First-principles data

r2SCAN+SOC run on PdGeS3 (space group C2/m) (remark: The undoped crystal's own electrons and holes change the coefficient by 10 μV/K or more up to 10¹⁸ per cm³ at 900 K, and the second set's often at heavier doping and lower temperature too. Those values hang on the gap, and on giving electrons and holes the same relaxation time. r2SCAN usually makes a gap too narrow) finished: intrinsic Seebeck coefficient at 900 K = -421 μV K⁻¹
r2SCAN+rVV10 run on (101)-oriented Sb2F7 surface (space group P21/m) finished: valence band maximum below the vacuum level = 8.6 eV